Calculated properties

a-SiB0.091C0.208 (density 2.183 g/cm³) / r2SCAN+rVV10 (remark: a learned potential made the glass) / modulus of elasticity: 118.973 GPa / mean bond distance: 2.204 angstrom / energy of formation ΔE_f: 0.334 eV per atom / hydrostatic stress (compression positive): -5.013 GPa